## Rh4IrGa5 (space group P4/mmm), 193Ir Mössbauer spectrum
r²SCAN results
isomer shift against Ir metal (Ir): -1.26 mm/s

## Nb2Sn (space group I4/mmm)
r²SCAN results
phonon energy below which half of the resistivity at 77 K lies: 18 meV

## EuAg5 (space group P6/mmm)
r²SCAN results
remark: metallic, and in good metals electrons carry most of the heat
electronic thermal conductivity by Wiedemann Franz at 300 K (PBEsol): 75 W/(m K)
bulk over shear modulus: 2.92
longitudinal sound speed: 3.45 km/s
transverse sound speed: 1.67 km/s
mean sound speed: 1.88 km/s
Debye temperature: 202 K
minimum lattice thermal conductivity: 0.49 W/(m K)

## CaMgIn (space group No. 129)
r²SCAN results
unscreened plasma energy of free electrons: 4.33 eV
least unscreened plasma energy over polarisations: 1.97 eV
lowest plasmon: 10.97 eV
plasmonic quality −ε1/ε2 at 633 nm: 0.67
sunlight absorbed by an opaque piece: 36 %
daylight through a 10 nm film: 29 %